Calculated properties

zinc indium tin oxide ZnIn2SnO6 [R3, rhombohedral]; TASK; calculated difference between the minimum direct gap and the fundamental gap with the TASK functional 0.06 eV
B6As [R-3m]; TASK; calculated difference between the minimum direct gap and the fundamental gap with the TASK functional 0.00 eV
ordered LaZr0.5Ti0.5O2N [P21, monoclinic]; TASK; calculated difference between the minimum direct gap and the fundamental gap with the TASK functional 0.00 eV
MgCd3Se4 [P-43m]; TASK; calculated difference between the minimum direct gap and the fundamental gap with the TASK functional 0.00 eV
K2ZnO2 [Ibam]; TASK; calculated difference between the minimum direct gap and the fundamental gap with the TASK functional 0.00 eV